[r²SCAN] Y2Pt3P (Fmmm): permittivity at 633 nm (ε1) = -3.0, permittivity at 633 nm (ε2) = 18
[r²SCAN] YAu8In2 (C2/m): permittivity at 633 nm (ε1) = -19, permittivity at 633 nm (ε2) = 18